Ni1 Pt1 Sc1 Y1 in F-43m | r2SCAN | cell volume V (16 atoms) 296.5 Å³ | volume per atom 18.53 Å³
La2 Mg1 O6 Re1 in P21/c | r2SCAN | volume of the unit cell (20 atoms) 251.2 Å³
ZrCoCu2 in Fmmm | EAM (force field) (remark: doubtful: it relaxed to a cell whose proportions differ from the given one's by over 8%) | cell volume V (16 atoms) 216.5 Å³
Ba1 Hf1 Te3 in Pnma | r2SCAN+rVV10 | cell volume 667.4 Å³ | number of atoms in the cell 20